Calculated properties

BiInTe2 (R-3m) / HSE06 / bandgap calculated with spin–orbit coupling (SOC): 0.15 eV
HfFeSb (P-62m) / r²SCAN / bandgap calculated with spin–orbit coupling (SOC): 0.00 eV
Ta2Ru5Rh (Pbam) / r²SCAN / bandgap calculated with spin–orbit coupling (SOC): 0.00 eV
La6Ge3TeS2 (C2/m) / HSE06 / bandgap calculated with spin–orbit coupling (SOC): 0.00 eV